## 3R-CuRhO₂
r²SCAN results
unit cell volume (hexagonal axes): 140.4 Å³
number of formula units Z: 3

## LaWN3 (R3c)
r²SCAN results
unit cell volume (hexagonal axes, Z = 6): 388.5 Å³